First-principles data

When Hg<sub>2</sub>SiTe<sub>4</sub> in I-42m is calculated with r2SCAN, the conventional cell volume (Z = 2) is 485.7 Å³ and the volume per atom is 34.70 Å³.
When Fr2RbScCl6 in Fm-3m is calculated with r2SCAN+rVV10, the cell volume V is 1353 Å³, the number of atoms in the cell is 40 and the volume per atom is 33.83 Å³.
We ran vdW-DF-cx on YFe<sub>3</sub> in R-3m and found that its volume of the conventional unit cell (hexagonal axes) is 517.7 Å³, its number of atoms in the cell is 36 and its volume per atom is 14.38 Å³.
When Cs2Na3LiF6 in C2 is calculated with r2SCAN, the unit cell volume (24 atoms) is 390.5 Å³.
We ran PBEsol on RbCsO in F-43m and found that its volume of the conventional unit cell is 327.7 Å³ and its number of atoms in the cell is 12.
When In<sub>5</sub>PAs<sub>4</sub> in R-3m is calculated with PBEsol, the unit cell volume (hexagonal axes) is 664.3 Å³, the number of formula units Z is 3 and the volume per atom is 22.14 Å³.
We ran r2SCAN+D4 on 1T-ZrSe<sub>2</sub> in P-3m1 and found that its conventional cell volume (3 atoms) is 78.18 Å³ and its volume per atom is 26.06 Å³.
We ran r2SCAN+rVV10 on Bi<sub>2</sub>SnS<sub>5</sub> in Pmn2<sub>1</sub> and found that its conventional cell volume is 1644 Å³, its number of atoms in the cell is 64 and its volume per atom is 25.69 Å³.
When hexagonal Ti3AgN2 in P6_3/mmc is calculated with r2SCAN, the cell volume V is 146.8 Å³ and the number of formula units Z is 2.
When CdAl<sub>4</sub>SbAs<sub>3</sub>Se in Pm is calculated with HSE06, the unit-cell volume is 502.3 Å³ and the number of formula units Z is 2.
We ran r2SCAN+rVV10 on Br<sub>3</sub>F<sub>5</sub> in Cm and found that its conventional cell volume is 283.0 Å³ and its number of formula units Z is 2.
We ran r2SCAN on Ba<sub>2</sub>Y<sub>2</sub>O<sub>5</sub> in C2/m and found that its unit cell volume (18 atoms) is 312.7 Å³.
We ran r2SCAN on HfZr<sub>3</sub>O in C2/m and found that its unit cell volume (Z = 4) is 378.6 Å³.
When Sc<sub>2</sub>CF<sub>2</sub> in P-3m1 is calculated with HSE06+D3, the volume of the unit cell (Z = 1) is 63.09 Å³.
When VNiGe in P-62m is calculated with SevenNet-l3i5 (machine-learned potential), the unit cell volume (9 atoms) is 118.3 Å³ and the volume per atom is 13.15 Å³.
When MgPbSSe in P-6m2 is calculated with r2SCAN, the unit cell volume (Z = 2) is 188.5 Å³.
We ran PBEsol on In4PBi3 in P-43m and found that its unit cell volume (8 atoms) is 275.2 Å³.
We ran rigid-ion Morse (force field) on TiSnO4 in I-4m2 and found that its unit cell volume is 147.8 Å³ and its number of atoms in the cell is 12.
When Lu<sub>2</sub>Rh<sub>3</sub>Ge in R-3m is calculated with PBEsol, the unit cell volume (hexagonal axes) is 300.9 Å³ and the number of atoms in the cell is 18.
We ran PBEsol on Pd2AlSi in Fm-3m and found that its cell volume V (16 atoms) is 221.9 Å³.
When Cd<sub>3</sub>BeTe<sub>4</sub> in I-42m is calculated with r2SCAN0, the volume of the unit cell (Z = 2) is 498.1 Å³ and the volume per atom is 31.13 Å³.
When Hf<sub>4</sub>Ti<sub>4</sub>NiPd<sub>3</sub> in Pm is calculated with r2SCAN, the volume of the conventional unit cell (Z = 1) is 214.2 Å³.
When ordered GaAs<sub>0.5</sub>P<sub>0.5</sub> in Cmmm is calculated with HSE06, the cell volume is 365.3 Å³ and the number of atoms in the cell is 16.
We ran r2SCAN on Ba8Zr3O14 in P2/c and found that its unit cell volume (Z = 2) is 896.5 Å³.
We ran PBEsol on Ge3Si3N8 in P-6 and found that its volume of the unit cell is 159.1 Å³ and its number of atoms in the cell is 14.
We ran PBEsol on Pb<sub>3</sub>S<sub>2</sub>Se in I4/mmm and found that its unit cell volume is 318.8 Å³ and its number of formula units Z is 2.
When CsInMo<sub>2</sub>O<sub>8</sub> in P-3m1 is calculated with SCAN, the unit cell volume is 239.1 Å³, the number of atoms in the cell is 12 and the volume per atom is 19.92 Å³.
We ran PBEsol on CoRu7 in Fm-3m and found that its unit cell volume is 416.1 Å³, its number of formula units Z is 4 and its volume per atom is 13.00 Å³.
When BaY<sub>2</sub>NiO<sub>5</sub> in Immm is calculated with PBEsol (remark: not the ground state; doubtful), the cell volume is 238.3 Å³ and the number of formula units Z is 2.
We ran PBEsol on SnGeSi<sub>2</sub>O<sub>8</sub> in P1 and found that its unit cell volume is 185.4 Å³, its number of formula units Z is 1 and its volume per atom is 15.45 Å³.
We ran HSE06 on Tl<sub>3</sub>NbO<sub>4</sub> in Pmn2<sub>1</sub> and found that its unit cell volume (Z = 2) is 367.0 Å³.
We ran PBEsol on rock-salt InN in Fm-3m and found that its conventional cell volume is 100.5 Å³ and its number of formula units Z is 4.